First-principles data

formula  space group  case  method  WF [eV]
Hf3CN2(010) surface  Immm, no. 71  -  DFT-r2SCAN  2.4
MgAuGa(11-21) surface  P-62m, no. 189  outermost layer Au, subsurface Ga  DFT-r2SCAN  4.2